compound  space group  functional  result
MgHfZn  P4/nmm  SOGGA11  cell volume 123.2 Å³; number of atoms in the cell 6
Mg4As2S  P3m1  DFT (LDA)  cell volume (7 atoms) 185.7 Å³
Gd2BiO2  I4/mmm  DFT-PBEsol  unit cell volume 202.2 Å³; number of atoms in the cell 10
TiMoGe4  C2/m  DFT-r2SCAN  unit-cell volume (Z = 2) 185.7 Å³; volume per atom 15.47 Å³
LiLaAsH  P-6m2  DFT-r2SCAN  unit cell volume 67.32 Å³; number of formula units Z 1
Nb2VW  P4/mmm  DFT-r2SCAN  unit cell volume 66.24 Å³; number of formula units Z 1; volume per atom 16.56 Å³
Cu3PS4 (copper(I) tetrathiophosphate)  P21  PET-OMAD-S (machine-learned potential)  volume of the unit cell 277.1 Å³; number of atoms in the cell 16; volume per atom 17.32 Å³
HfSiO4 (hafnium(IV) silicate)  F-43m  RPBE  unit cell volume 570.2 Å³; number of formula units Z 4; volume per atom 23.76 Å³
ZrTiN2  R-3m  DFT-PBEsol  cell volume V (hexagonal axes) 126.6 Å³; number of atoms in the cell 12
KNa3Al4Se6  C2/m  r²SCAN+rVV10  volume of the conventional unit cell 693.0 Å³; number of formula units Z 2; volume per atom 24.75 Å³
V3Ru  Immm  HSEsol+SOC  unit cell volume (Z = 2) 101.3 Å³; volume per atom 12.66 Å³
TiNb2Ga2  P4/mbm  DFT-r2SCAN  unit cell volume (Z = 2) 165.9 Å³; volume per atom 16.59 Å³
Cs2Cd3S4  Pnma  r²SCAN+rVV10  unit cell volume (36 atoms) 1041 Å³
Nb3Pd  Pm-3n  DFT (LDA)  cell volume V (8 atoms) 132.5 Å³; volume per atom 16.57 Å³
Al4As3Sb  Pmm2  DFT-PBEsol  volume of the unit cell 195.2 Å³; number of formula units Z 1
Cd5P2I4  C222  r²SCAN+rVV10  cell volume V 738.5 Å³; number of formula units Z 2
ScPt2Al  Pnma  DFT-r2SCAN  conventional cell volume (Z = 4) 254.4 Å³
K2Ag2PdTe3  P4/nmm  r²SCAN+rVV10  conventional cell volume (Z = 2) 447.5 Å³; volume per atom 27.97 Å³
Tl3CdBi  P21/m  BEEF-vdW  unit cell volume (Z = 2) 323.1 Å³
Pd2Si (dipalladium silicide)  Immm  DFT-HSE06  volume of the unit cell (Z = 2) 83.65 Å³
Ag3AsSe4  P-43m  DFT (LDA)  cell volume 202.2 Å³; number of atoms in the cell 8
CsAlBiH  P3m1  DFT-PBEsol  unit cell volume 117.4 Å³; number of formula units Z 1
SrPbZr2O6  P4/mmm  DFT-r2SCAN  cell volume V (10 atoms) 143.3 Å³
luzonite AlGa3As4  -  GFN1-xTB (tight binding)  unit cell volume 187.2 Å³; number of atoms in the cell 8
La4NbAs2Te  P2/m  HSE12  unit cell volume 246.0 Å³; number of atoms in the cell 8; volume per atom 30.76 Å³
MgAt2  P42/nmc  HSE06+D3  cell volume 268.4 Å³; number of formula units Z 2
Rb2NaCaF6  Fm-3m  DFT-HSE06  conventional cell volume (Z = 4) 717.6 Å³; volume per atom 17.94 Å³
RuSbAs  P21/c  DFT-r2SCAN  unit cell volume 238.4 Å³; number of formula units Z 4
HfCuSn  P4/nmm  AM05  unit cell volume 109.2 Å³; number of atoms in the cell 6
Mn (elemental manganese)  P63/mmc  MACE-MPA-0 (machine-learned potential)  unit cell volume 44.47 Å³; number of atoms in the cell 4; volume per atom 11.12 Å³
PrPd2In7  I4/mmm  r²SCAN+rVV10  volume of the conventional unit cell (Z = 2) 461.2 Å³; volume per atom 23.06 Å³
Zr2N2Te  P-3m1  DFT-PBEsol  volume of the unit cell 81.86 Å³; number of atoms in the cell 5